* ScPt₇Si₂ (space group I4/mmm): r2SCAN bulk modulus B_0 223 GPa
* C₄H₄Cl₂HgN₂ (space group C2/c): rVV10 bulk modulus B_0 18 GPa
* YTc4Si2 (space group Cmmm): PBEsol bulk modulus B_0 176 GPa
* Cr₂FePt₉ (space group P4/mmm): r2SCAN bulk modulus B_0 244 GPa